With r2SCAN+rVV10 with HSE06 band edges, we obtain for P63/mmc Be(0001) on Pnma LaYO3(110) (remark: this method failed a lab check: a barrier's change between two metals on one substrate) an electron barrier height of 2.04 eV and a hole barrier height of 4.31 eV.
Calculations on Hf6RuZn (I4/mmm) with r2SCAN meta-GGA yield an enthalpy of formation of -0.2 eV atom⁻¹.
Calculations on TlPbNpCl6 (P-31c) with r2SCAN+U yield a μ_0M_s of 0.15 T.
With r2SCAN meta-GGA, we obtain for CuAlTeSe (Cc) (600 K) a phonon frequency at 50% of cumulative κ_lat (grain size 100 nm) of 42 cm-1 and a phonon frequency at 90% of cumulative κ_lat (grain size 100 nm) of 104 cm-1.
Calculations on CoNiSi4 (P4/mmm) with r2SCAN meta-GGA yield an electron-phonon coupling strength of 0.22, a percentage of the electron-phonon coupling constant λ from the three lowest branches of 32 %, a SC transition temperature (Tc) of 0.00 K, a T_c (anisotropic) of 0.00 K, an electronic specific heat coefficient γ including electron-phonon enhancement of 3.0 mJ/(K² mol of formula units) and a total density of states at E_F (spin up + spin down) of 0.17 per eV per atom.
With MS2, we obtain for Mg3AlB8 (P6/mmm) an average DOS within approximately ±0.4 eV of the Fermi level of 0.168 states/eV per atom.
With r2SCAN meta-GGA, we obtain for Sr2NiPt4Ga3 (P-4m2) a Sr 4d contribution to N(E_F) in states per eV per Sr atom of 0.34, a Ni 3d contribution to N(E_F) in states per eV per Ni atom of 1.22, a Pt 5d contribution to N(E_F) in states per eV per Pt atom of 0.23, a Ga 4s contribution to N(E_F) in states per eV per Ga atom of 0.073 and a Ga 4p contribution to N(E_F) in states per eV per Ga atom of 0.39.
With r2SCAN+U, we obtain for LiVO2 (C2/m) a hull distance of 0.0 meV/atom and a theoretical density of 4.17 g/cm^3. As measured, LiVO2 (R-3m) has a density of 4.4 g/cm³.